Bi$_{2}$Y$_{4}$SbAs (space group #10) by r²SCAN+rVV10 → interband ε2 (0.5 eV) 5.8, interband ε2 (0.75 eV) 1.9, interband ε2 (1 eV) 10, interband ε2 (1.25 eV) 15, interband ε2 (1.5 eV) 13, interband ε2 (2 eV) 11